DFT results

tetragonal SrGeO<sub>4</sub>H<sub>2</sub> (#122), conduction electrons by r2SCAN + spin-orbit coupling → Seebeck coefficient α for a doping density of 1e+18/cm³ at 600 K -475 μV K⁻¹, Seebeck coefficient α for a doping density of 1e+19/cm³ at 600 K -280 μV K⁻¹, Seebeck coefficient α for a doping density of 1e+20/cm³ at 600 K -111 μV K⁻¹